First-principles data

With r²SCAN+rVV10, we obtain for Al0.66Zr0.34O1.67 glass (remark: a learned potential made the glass) a vibrational entropy at 300 K of 1.80 k_B per atom and a zero-point energy of 82.8 meV/atom.
With r2SCAN meta-GGA, we obtain for NaAg3O2 (space group Ibam) a vibrational entropy (50 K) of 34.2 J/(mol K), a vibrational entropy (100 K) of 79.8 J/(mol K), a vibrational entropy (200 K) of 148.2 J/(mol K), a vibrational entropy (298 K) of 198.0 J/(mol K), a vibrational entropy (600 K) of 295.2 J/(mol K) and a vibrational entropy (1000 K) of 370.2 J/(mol K).
Calculations on Sr2Pt4GaGe3 (space group P-4m2) with r2SCAN meta-GGA yield an energy above hull of 1 meV/atom, a cohesive energy of 4.96 eV/atom, a states at Fermi level of 0.50 per eV per atom, an unenhanced Sommerfeld coefficient of 11.7 mJ/(mol K²), a density of 10.5 g/cm³ and a formation energy with spin-orbit coupling of -0.853 eV/atom.
Calculations on K4CdP2 (space group R-3m) with GGA-PBEsol yield a mean linear thermal expansion coefficient at 300 K of 25.99 10⁻⁶/K, a thermal expansion coefficient across the c axis at 300 K of 34.32 10⁻⁶/K, a thermal expansion coefficient along the c axis at 300 K of 9.330 10⁻⁶/K, a mean Grüneisen parameter at 300 K of 1.208, a heat capacity at constant pressure at 300 K of 172.76 J/(mol K) and an entropy at 298.15 K of 298.06 J/(mol K).
Calculations on LaMgAu4In2 (space group R-3m) with r2SCAN meta-GGA yield an energy above hull of 23 meV/atom, a cohesive energy of 3.63 eV/atom, a states at Fermi level of 0.36 per eV per atom, an unenhanced Sommerfeld coefficient of 6.72 mJ/(mol K²), a density of 11.42 g/cm³ and a formation energy with spin-orbit coupling of -0.616 eV/atom.
With r²SCAN+rVV10, we obtain for GeSb (space group P-3m1) an energy above hull of 95 meV/atom, a cohesive energy of 3.33 eV/atom, a states at Fermi level of 0.13 per eV per atom, an unenhanced Sommerfeld coefficient of 0.62 mJ/(mol K²), a density of 5.82 g/cm³ and a formation energy with spin-orbit coupling of 0.097 eV/atom.
With r2SCAN meta-GGA, we obtain for SrScIn (space group P63/mmc) an energy above hull of 156 meV/atom, a cohesive energy of 3.04 eV/atom, a states at Fermi level of 0.15 per eV per atom, an unenhanced Sommerfeld coefficient of 1.05 mJ/(mol K²) and a density of 4.56 g/cm³.
Calculations on WNiPt3 (space group C2/c) with r2SCAN meta-GGA yield an energy above hull of 30 meV/atom, a cohesive energy of 6.17 eV/atom, a states at Fermi level of 0.78 per eV per atom, an unenhanced Sommerfeld coefficient of 9.15 mJ/(mol K²), a density of 19.12 g/cm³ and a formation energy with spin-orbit coupling of -0.220 eV/atom.
Calculations on HfTaV (space group P3m1) with PBEsol+DMFT yield an electronic heat capacity coefficient γ of 16.734 mJ/(mol K²).
With PBEsol+DMFT, we obtain for Ti6In2O (space group P-3m1) an electronic heat capacity coefficient γ of 31.320 mJ/(mol K²).
Calculations on CoNi3Si4 (space group P21/m) with r2SCAN meta-GGA yield an energy above hull of 9 meV/atom, a cohesive energy of 5.14 eV/atom, a states at Fermi level of 0.26 per eV per atom, an unenhanced Sommerfeld coefficient of 4.88 mJ/(mol K²) and a density of 6.11 g/cm³.
Calculations on V8N (space group P42/mnm) with r2SCAN meta-GGA yield an energy above hull of 0.0 meV/atom, a cohesive energy of 5.07 eV/atom, a states at Fermi level of 0.95 per eV per atom, an unenhanced Sommerfeld coefficient of 20.25 mJ/(mol K²) and a density of 6.28 g/cm³.